DFT results

RhTeBr (C2/m), sheet, 1 layer by PET-OMAD-S+D3(BJ) (machine-learned potential) -> cleaving energy 0.7 J m⁻²
trigonal Hf₃S₂SeTe₃ (P31m, #157), isolated sheet, 3L by rVV10 -> cleaving energy 0.4 J m⁻²
hexagonal tantalum ditelluride (P-6m2, #187), isolated sheet, 2L by r2SCAN+D3(BJ) -> cleaving energy 0.5 J m⁻²
TiSn3S3Se5 (Pm), sheet, 2 layers by HSE06+D3 -> cleaving energy 0.2 J m⁻²
rhombohedral SrBi₂O₄ (R-3m, #166), isolated sheet, 2L by HSE06+D3 -> cleaving energy 0.2 J m⁻²
trigonal GaAlSeS (P-3m1, #164), isolated sheet, 1 monolayer by r2SCAN+D3(BJ) -> cleaving energy 0.3 J m⁻²
monoclinic Ge₂PtS₂Te₂ (C2/m, #12), isolated sheet, 1 monolayer by HSE06+D3 -> cleaving energy 0.3 J m⁻²
monoclinic SbSeO (C2, #5), isolated sheet, 1 monolayer by r2SCAN+D3(BJ) -> cleaving energy 0.4 J m⁻²
monoclinic CoAlCl₆ (C2, #5), isolated sheet, 2L by rVV10 -> cleaving energy 0.3 J m⁻²
trigonal TiP₂O₆F₂ (P-3, #147), isolated sheet, 2L by r2SCAN+D3(BJ) -> cleaving energy 0.2 J m⁻²
monoclinic HfPtSe₃Te (Cm, #8), isolated sheet, 2L by r2SCAN+D3(BJ) -> cleaving energy 0.4 J m⁻²
Mo5S3Se7 (Cm), sheet, 1 layer by PET-OMAD-S+D3(BJ) (machine-learned potential) -> cleaving energy 0.9 J m⁻²
monoclinic Nb₂Mo₂S₃Se₅ (Cm, #8), isolated sheet, 1 monolayer by r2SCAN+D3(BJ) -> cleaving energy 0.5 J m⁻²
In2ZrSe3 (P21/m), sheet, 1 layer by r2SCAN+rVV10 -> cleaving energy 0.4 J m⁻²
AcSbOSe2 (P4/nmm), sheet, 2 layers by r2SCAN+D3(BJ) -> cleaving energy 0.5 J m⁻²
trigonal LaGeI (P-3m1, #164), isolated sheet, 2L by rVV10 (remark: doubtful) -> cleaving energy 0.3 J m⁻²
monoclinic ZrTeS₄ (C2/m, #12), isolated sheet, 5L by rVV10 -> cleaving energy 0.4 J m⁻²
MnC2O6 (R-3), sheet, 4 layers by rVV10 -> cleaving energy 0.3 J m⁻²
orthorhombic MoSeTe (Imm2, #44), isolated sheet, 2L by rVV10 -> cleaving energy 0.5 J m⁻²
orthorhombic Sn₃CuO₄ (Amm2, #38), isolated sheet, 2L by r2SCAN+rVV10 -> cleaving energy 0.4 J m⁻²